First-principles data

When intermetallic GdPtAl in Pnma is calculated with DFT-r2SCAN (remark: metallic, and in good metals electrons carry most of the heat), the bulk over shear modulus is 3.04, the longitudinal sound speed is 4.00 km/s, the transverse sound speed is 1.91 km/s, the mean sound speed is 2.15 km/s, the Debye temperature is 236 K and the minimum lattice thermal conductivity is 0.59 W/(m K).
When TmAgP2Se6 in P-31c is calculated with r2SCAN+rVV10, the bulk over shear modulus is 1.85, the longitudinal sound speed is 2.95 km/s, the transverse sound speed is 1.65 km/s, the mean sound speed is 1.84 km/s, the Debye temperature is 187 K and the minimum lattice thermal conductivity is 0.41 W/(m K).
When intermetallic LaScCu2 in P4/mmm is calculated with DFT-r2SCAN (remark: metallic, and in good metals electrons carry most of the heat), the bulk over shear modulus is 2.55, the longitudinal sound speed is 4.12 km/s, the transverse sound speed is 2.09 km/s, the mean sound speed is 2.34 km/s, the Debye temperature is 256 K and the minimum lattice thermal conductivity is 0.62 W/(m K).
We ran DFT-r2SCAN on vanadium iron ruthenium germanide (VFeRuGe) in F-43m (remark: metallic, and in good metals electrons carry most of the heat) and found that its bulk over shear modulus is 2.77, its longitudinal sound speed is 5.88 km/s, its transverse sound speed is 2.90 km/s, its mean sound speed is 3.26 km/s, its Debye temperature is 414 K and its minimum lattice thermal conductivity is 1.2 W/(m K).
We ran DFT-r2SCAN on Ni9InSb2 in P4/mmm (remark: metallic, and in good metals electrons carry most of the heat) and found that its bulk over shear modulus is 2.17, its longitudinal sound speed is 5.52 km/s, its transverse sound speed is 2.95 km/s, its mean sound speed is 3.29 km/s, its Debye temperature is 422 K and its minimum lattice thermal conductivity is 1.2 W/(m K).